DFT results

1. Pt2CuAl (P3m1): PET-OMat-S (machine-learned potential) Hill-averaged shear modulus G$_H$ 56.75 GPa, VRH Young's modulus 153.5 GPa, elastic stiffness constant C$_{11}$ 262.6 GPa, elastic stiffness constant C$_{12}$ 135.0 GPa, elastic stiffness constant C$_{13}$ 111.5 GPa, elastic stiffness constant C$_{33}$ 316.9 GPa